Q: What does GFN1-xTB (tight binding) give for SnGe$_{4}$C$_{7}$ (P3m1, no. 156)?
A: The unit-cell volume is 135.9 Å³ and the number of formula units Z is 1.